Calculated properties

Calculations on Cs3Y2BiTe6 in C2/m with r²SCAN+rVV10 yield a unit cell volume of 947.5 Å³ and a number of formula units Z of 2.
Calculations on K2PuO4(O2) in C2/m with r2SCAN meta-GGA yield a unit cell volume of 335.3 Å³ and a number of atoms in the cell of 18.